Calculated properties

## Pt2PdMg8 (Immm, No. 71)
r2SCAN results
theoretical band gap: 0.00 eV

## Na2HPO4 (P2_1/c, No. 14)
GW (G0W0@r2SCAN) results
theoretical band gap: 8.75 eV

## K2Rh2SnO6 (C2/m)
HSE06 results
theoretical band gap: 3.72 eV

## Ag3CoCl2F6 (P-1)
r2SCAN+U results
theoretical band gap: 0.21 eV

## zinc-blende NiN
r2SCAN results
theoretical band gap: 0.00 eV

## Bi2ZnRa2 (Ibam, No. 72)
r2SCAN+rVV10 results
theoretical band gap: 0.64 eV

## PaTlLiSe3 (P2_1/m, No. 11)
HSE06 results
theoretical band gap: 2.25 eV

## Cu3Au3Ti2ZrHf3 (Cmm2, No. 35), +2.4% axial strain in the [001] direction
MGGAC results
theoretical band gap: 0.00 eV

## NbV2Fe3 (P4/mmm)
r2SCAN results
theoretical band gap: 0.00 eV

## CrInI6 (C2, No. 5)
HSE06 results
theoretical band gap: 2.08 eV

## ZnCd2SSe2 (11-20) (P3m1, No. 156), 8.3-Å-thick slab
HSE06 results
theoretical band gap: 2.55 eV

## Al2NP (Pmn2_1, No. 31), (001)-plane biaxial strain: +2%
r2SCANh results
theoretical band gap: 1.17 eV